formula, space group, system, theory, result
Rh5Co2Fe13, I4/mmm, "double counting: fixed, bands: r2scan, kelvin: 600", r²SCAN+DMFT at 600 K with a fixed double counting, "proportion of states on the magnetic ions at the poorer edge of the DMFT band gap, defined as 0 if the gap is absent or set by a broad band 0.00 %; average long-lived magnetic moment of the Fe atoms from DMFT 2.39 μ_B"
Ga12PdY3, P4/mmm, -, r2SCAN meta-GGA, unscreened Drude plasma frequency ħω_p 4.81 eV; smallest principal value of unscreened ħω_p 3.73 eV; lowest plasmon energy 14.09 eV; plasmonic quality factor −ε1/ε2 at 633 nm 0.45; solar absorptance of an opaque sample 29 %; visible transmittance T_vis at a film thickness of 10 nm 14 %
AlNiZr2, P2_1/m, -, r2SCAN meta-GGA, average interband contribution to Im(ε) in the 800–2500 nm range 40
ordered Sr0.5Ca0.5Te, R-3m, T = 300 K, r²SCAN+rVV10, third-order anharmonic force in classically sampled thermal configurations as a percent of the harmonic force 20; percent of heat-carrying phonon scattering due to four-phonon processes 11; 100 × κC/(κP + κC) 1
C10H8I3N2Sb, P-1, -, r²SCAN+rVV10, electron effective mass along an axis tilted 9 degrees from [1−10] 1.9 m0; electron effective mass along an axis tilted 29 degrees from [110] 2.2 m0; effective electron mass at 14° to the ab-plane normal 3.1 m0
CrOF, P21/m, -, r²SCAN+U, ⟨V_Bader⟩(Cr) 8.0 Å³; ⟨V_Bader⟩(O) 12.4 Å³; ⟨V_Bader⟩(F) 14.7 Å³
Y2LaTe3, P-3m1, -, r²SCAN+rVV10, ΔHf -1.65 eV atom⁻¹
Sn3ZrSe8, R-3m, -, r²SCAN+D3(BJ), cell volume per atom 26.6 Å³/atom